First-principles data

When kesterite-type copper zinc silicon selenide is calculated with r2SCAN meta-GGA, the mean electron mass is 0.15 m_e.
When rock-salt barium sulfide (biaxial ε_∥ = +1%, (001) plane) is calculated with r2SCAN+D3(BJ) (remark: doubtful), the mean electron mass is 0.43 m_e.
We ran DFT-LDA on α-quartz silica (P3₁21, no. 152) (+2% equibiaxial strain in (0001), other strain components zero) and found that its mean electron mass is 0.63 m_e. Experimentally, SiO2 (amorphous) has an electron mass of 0.5 m_e (film, tunnelling effective mass, thermally grown thin oxide, Fowler-Nordheim tunnelling).
We ran r2SCAN meta-GGA on MgSb2O4 (P21/c) and found that its mean electron mass is 0.92 m_e.
We ran r2SCAN+rVV10 on manganese(II) sulfide (P6₃/mmc, no. 194) and found that its mean electron mass is 0.65 m_e.
When akimotoite (MgSiO3) (R-3) (-3% biaxial strain in the (0001) plane, other dimensions held) is calculated with mBJ, the mean electron mass is 0.45 m_e.
We ran r2SCAN meta-GGA on Br₄Cu₃Ga₃Se₄ (P4̄, no. 81) and found that its mean electron mass is 0.23 m_e.
We ran r2SCAN+rVV10 on Br₂Hg₃Se₂ (P4̄m2, no. 115) and found that its mean electron mass is 0.08 m_e.
We ran DFT (PBE) on CdSSe₂Zn₂ (I4̄m2, no. 119) and found that its mean electron mass is 0.10 m_e.
When Ca3SbN (Pm-3m) is calculated with r2SCAN, without spin-orbit coupling, the mean electron mass is 0.29 m_e.
When ClCuSe₂ (P2₁/c, no. 14) is calculated with r2SCAN+D4, the mean electron mass is 1.01 m_e.
When Br₆S₂Sn₅ (C2/m, no. 12) is calculated with r2SCAN+rVV10, the mean electron mass is 0.51 m_e.
When barium oxide (Fm3̄m, no. 225) (lattice parameters set to SrO values) is calculated with DFT (PBEsol), the mean electron mass is 0.45 m_e. As measured, unstrained BaO (phase not stated) has an electron mass of 0.86 m_e (500 to 700 K, polaron, Hall mobility).
We ran vdW-DF2 on ordered Sc₀.₅In₀.₅N (R3̄m, no. 166) and found that its mean electron mass is 0.18 m_e.
When BeTe (F-43m) is calculated with DFT (PBE), the mean electron mass is 0.36 m_e.
We ran DFT (PBE) on In3VSe4 (I-43m) and found that its mean electron mass is 1.84 m_e.